Calculated properties

r2SCAN run on Sc2W3Ir3 (P4/mmm) finished: magnetic moment = 0.00 μB per formula unit
PBE run on orthorhombic MnCoPtNi (Pmm2) (remark: another spin order may be lower) finished: magnetic moment = 6.18 μB/formula unit